When Bi3MoO7 (C2) is calculated with r²SCAN+U, the unit cell volume is 653.4 Å³, the number of formula units Z is 4 and the volume per atom is 14.85 Å³.
We ran DFT-PBEsol on rock-salt HfC (Fm-3m) and found that its volume of the conventional unit cell (8 atoms) is 97.65 Å³.
When tetragonal Al4CoGe2Lu2 (I4/mmm) is calculated with DFT-r2SCAN, the unit-cell volume (18 atoms) is 315.9 Å³.
When γ′-AlCo3 is calculated with DFT-r2SCAN, the volume of the conventional unit cell is 46.04 Å³ and the number of atoms in the cell is 4.
When tetragonal CuHf3Ni2 (P4/mmm) is calculated with DFT-HSE06, the volume of the conventional unit cell (Z = 1) is 97.77 Å³ and the volume per atom is 16.30 Å³.
We ran DFT-HSE06 on tetragonal GeLaMgPd2 (I-4m2) and found that its unit cell volume (10 atoms) is 204.2 Å³.
We ran DFT-PBEsol on Fe6Co4NiPt (C2/m) and found that its volume of the unit cell (Z = 2) is 275.5 Å³ and its volume per atom is 11.48 Å³.
When ZnBeSi2N4 (I-4) is calculated with DFT-r2SCAN, the volume of the unit cell is 148.5 Å³, the number of formula units Z is 2 and the volume per atom is 9.280 Å³.
When tetragonal IrScSi3 (I4mm) is calculated with DFT-PBEsol, the cell volume (10 atoms) is 160.4 Å³.
We ran DFT-PBEsol on Y4BiS3 (I4/mmm) and found that its unit cell volume is 369.3 Å³ and its number of atoms in the cell is 16.
When orthorhombic ordered CuCl0.5Br0.5 (Amm2) is calculated with DFT-PBEsol, the volume of the conventional unit cell is 136.7 Å³ and the number of atoms in the cell is 8.
We ran PET-MAD-S 1.6 (machine-learned potential) on MgTiB4 (P6/mmm) and found that its volume of the conventional unit cell (Z = 1) is 53.50 Å³.
When Ti3Si4C7 (R3m) is calculated with MACE-MPA-0 (machine-learned potential), the volume of the unit cell (hexagonal axes, 42 atoms) is 491.1 Å³.
We ran DFT-PBEsol on monoclinic HfN4Nb2Ti (P2/m) and found that its cell volume V is 83.45 Å³ and its number of formula units Z is 1.
We ran PET-OMAD-S (machine-learned potential) on trigonal AlAsPTl (P3m1) and found that its volume of the unit cell is 99.68 Å³ and its number of formula units Z is 1.
When rhombohedral LuNaTe2 (R-3m) is calculated with PET-OMAD-S+D3(BJ) (machine-learned potential), the volume of the conventional unit cell (hexagonal axes) is 335.7 Å³, the number of atoms in the cell is 12 and the volume per atom is 27.97 Å³.
When hexagonal Mg2O5Tl2 (P63/mmc) is calculated with DFT-r2SCAN, the unit cell volume is 251.6 Å³ and the number of formula units Z is 2.
We ran DFT-r2SCAN on NaCuFe2Se4 (Cm) and found that its unit cell volume is 393.6 Å³ and its number of atoms in the cell is 16.
When Nb8FeCoSi2 (P422) is calculated with MACE-MPA-0 (machine-learned potential), the cell volume is 194.5 Å³ and the number of atoms in the cell is 12.
We ran LAK on trigonal C6Nb2Si3W (P3m1) and found that its volume of the conventional unit cell (Z = 1) is 147.5 Å³.
When cubic BiIrTe (P213) is calculated with DFT-r2SCAN, the unit cell volume is 283.6 Å³ and the number of atoms in the cell is 12.
When tetragonal K2MgO4Sn (I-4) is calculated with DFT-r2SCAN, the unit cell volume (16 atoms) is 269.3 Å³ and the volume per atom is 16.83 Å³.
When La4Ti3O12 (P-1) is calculated with DFT-r2SCAN, the unit cell volume is 498.9 Å³, the number of formula units Z is 2 and the volume per atom is 13.13 Å³.
We ran DFT-r2SCAN on orthorhombic PdPtS2 (Pmna) and found that its unit cell volume is 150.1 Å³, its number of formula units Z is 2 and its volume per atom is 18.76 Å³.